Computed values

Task: estimate the r²SCAN result for ordered Cd0.25Zn0.75O (R3m, no. 160).
Answer: me* 0.13 mₑ

Q: What does PBEsol+DMFT give for Ge2NiH6 (P-3m1, no. 164)?
A: The largest lasting magnetic moment of any d shell in the paramagnetic regime is 0.070 μ_B, the instantaneous d-shell moment (maximum over sites) is 0.936 μ_B and the mass enhancement factor is 1.097.

Task: estimate the r2SCAN+rVV10 shifted to the HSE06 gap result for BaSI (C2/m, no. 12).
Answer: calculated blueshift of the absorption onset from the bandgap 1.00 eV, energy at which direct absorption first reaches 10 per micrometre 5.17 eV, direct absorption coefficient at 589 nm 0.00 per μm and photovoltaic efficiency limit of a 0.5 μm film from direct optical transitions 2.6 %

Task: estimate the DFT-LDA result for In2CdF4 (I4/mmm, no. 139).
Answer: lowest zone-centre optic mode frequency (negative when imaginary) 63.94 1/cm

Task: estimate the r2SCAN+rVV10 and r2SCAN result for Y5AgSe8 (F-43m, no. 216).
Answer: maximum TSM electromechanical coupling k² 0.0 %, highest e31,f under substrate clamping 0.02 C m⁻² and energy-harvesting figure of merit FOM_max 0 GPa

Q: What does r²SCAN give for Ti3Ni4Ge2Si2 (Immm, no. 71)?
A: The ε″ (interband, 3 eV) is 15 and the ε″ (interband, 5 eV) is 9.7.

Q: What does rVV10 give for Hf2TaReS4Se4 (C2/m, no. 12) (remark: without LO-TO splitting)?
A: The ω_max(Γ) is 320 1/cm.

Task: estimate the PBEsol with spin–orbit coupling result for LaMgPt4 (F-43m, no. 216).
Answer: superconducting gap Δ 0.11 meV, superconducting London penetration depth 65 nm, SC coherence length (ξ) 500 nm, electronic heat capacity coefficient renormalised by electron-phonon coupling 12 mJ/(K² mol of formula units), density of states at the Fermi level for both spins 0.56 per eV per atom and Drude plasma energy 3.7 eV

Task: estimate the r²SCAN result for CaFe2In3 (Cmcm, no. 63).
Answer: Vzz at the Ca nucleus -3.12 ×10²¹ V/m², Ca-site field-gradient asymmetry parameter 0.28, unsigned quadrupole coupling constant (QCC) of Ca 3.08 MHz, frequency of the uppermost Ca NQR line 0.654 MHz, Vzz at the Fe nucleus -5.51 ×10²¹ V/m² and Fe-site field-gradient asymmetry parameter 0.05

Task: estimate the r²SCAN result for VPd6Al (P4/mmm, no. 123).
Answer: unsigned quadrupole coupling constant (QCC) of Al 0.293 MHz and frequency of the uppermost Al NQR line 0.088 MHz

Task: estimate the r2SCAN+rVV10 result for amorphous 40.8Nb2O5–25.4ZrO2–33.8TeO2 (mol%) (remark: a learned potential made the glass).
Answer: ε∞ 4.59 and static relative permittivity 26.8

Q: What does r2SCAN+rVV10 give for Ba2Cd2As2O (P63/mmc, no. 194)?
A: The E_hull is 0.0 meV atom⁻¹, the atomization energy per atom is 3.69 eV/atom and the density is 6.20 g/cm³.

Q: What does HSEsol give for the (001) surface of CaAuAl2 (Cmcm) (14.0 Å film) (remark: doubtful: it includes the strain energy of another functional's geometry)?
A: The surface energy per unit area is 1.51 J/m^2.

Q: What does r2SCAN+U give for Sr2Ni3F10 (C2/m, no. 12)?
A: The elastic constant C11 is 156 GPa, the elastic constant C12 is 62.6 GPa, the elastic constant C13 is 52.5 GPa, the elastic constant C22 is 132 GPa, the elastic constant C23 is 62.9 GPa and the elastic constant C33 is 125 GPa.

Task: estimate the HSE result for interstitial H in MgCdTe2 (I-42d).
Answer: transition level ε(+1/−1) measured from the VBM 1.33 eV and transition level ε(+1/−1) measured down from the CBM 1.12 eV

Q: What does DSH give for Rb3Al2GaBi3H3 (R3, no. 146) (+2% [1-100] uniaxial strain)?
A: The calculated smallest direct gap is 0.935 eV.

Q: What does r2SCAN+rVV10 give for ordered W0.5Mo0.5TeSe (P-6m2, no. 187) (at 600 kelvin)?
A: The median group velocity of heat-carrying phonons along the direction of lowest thermal conductivity is 1.4 km s⁻¹ and the κ-weighted median phonon lifetime for transport along the least conductive direction is 51 ps.

Task: estimate the r2SCAN with spin–orbit coupling result for conduction electrons in trigonal lanthanum scandium borate (remark: The electrons are so heavy that they may hop rather than move in bands, which the calculation assumes).
Answer: Seebeck coefficient S at T = 600 K and doping concentration 1e+18 cm⁻³ -910 μV K⁻¹, Seebeck coefficient S at T = 600 K and doping concentration 1e+19 cm⁻³ -713 μV K⁻¹, Seebeck coefficient S at T = 600 K and doping concentration 1e+20 cm⁻³ -514 μV K⁻¹ and Seebeck coefficient S at T = 600 K and doping concentration 1e+21 cm⁻³ -317 μV K⁻¹

Task: estimate the r²SCAN result for Fe73B17Cr10 amorphous alloy (remark: a learned potential made the glass).
Answer: isochoric specific heat capacity from harmonic phonons at 500 K 0.493 J g⁻¹ K⁻¹ and isochoric specific heat capacity from harmonic phonons at 600 K 0.500 J g⁻¹ K⁻¹

Q: What does r²SCAN give for Ca2Sn3O8 (C2/m, no. 12) (+2% [010] uniaxial strain)?
A: The lowest zone-centre optic mode frequency (negative when imaginary) is 120.3 1/cm, the orientationally averaged electronic relative permittivity εr,∞ is 3.460 and the n_avg (long-wavelength limit, mean over directions) is 1.860.

Q: What does r²SCAN give for Ba2Mg3Zn (R-3m)?
A: The average volume of barium atoms by Bader partitioning is 32.6 Å^3, the average volume of magnesium atoms by Bader partitioning is 28.3 Å^3 and the average volume of zinc atoms by Bader partitioning is 39.9 Å^3.

Q: What does PET-OMat-S (machine-learned potential) give for hexagonal MnCoGe (P63/mmc)?
A: The cell volume per atom is 12.3 Å3/atom.

Task: estimate the MS1 result for NbZrCN (R3m, no. 160).
Answer: cell volume per atom 11.7 Å3/atom

Task: estimate the r2SCAN+U result for Mg2UMoO6 (R3).
Answer: calculated smallest valence-to-conduction band separation at the same k-point 2.47 eV and calculated band gap with SOC 2.32 eV

Q: What does r2SCANh give for Sc2GeTe4 (R-3m, no. 166)?
A: The cell volume per atom is 30.0 Å3/atom.

Q: What does r2SCAN with spin–orbit coupling give for MgGa2Te4 (I-4, no. 82)?
A: The ratio of a-axis electrical conductivity to relaxation time at 900 K without doping is 0.00061 ×10¹⁸ per Ω m s and the intrinsic c-axis conductivity per unit relaxation time (σc/τ) at T = 900 K is 0.00060 ×10¹⁸ per Ω m s.

Q: What does r²SCAN give for Rh2SnAs (P21/m, no. 11)?
A: The electronic density of states N(EF) with SO coupling is 0.18 per eV per atom.

Task: estimate the r²SCAN result for BaHgBe2F8 (C2/m).
Answer: E_hull 51 meV atom⁻¹, atomization energy per atom 4.63 eV/atom, density 4.91 g/cm³ and E_form (SOC) -3.194 eV/atom

Q: What does r²SCAN give for the (10-11) surface of NZP-type CdZr4(PO4)6 (O-terminated, with O, P, O, O and Zr beneath, from the bulk band edges)?
A: The surface ionisation energy is 8.99 eV.

Q: What does HSE give for CsRbNaAs (P63mc, no. 186) (at p = 2 GPa)?
A: The calculated bandgap energy is 1.02 eV.

Task: estimate the HSE result for C15H13FN2O (C2).
Answer: calculated bandgap energy 3.91 eV

Task: estimate the r²SCAN result for TlCu6S4 (I4/mmm, no. 139).
Answer: absorption cross section per unit volume of a small sphere in water from 400 to 700 nm 7.4 μm²/μm³ and absorption cross section per unit volume of a small sphere in water from 700 to 1350 nm 4.9 μm²/μm³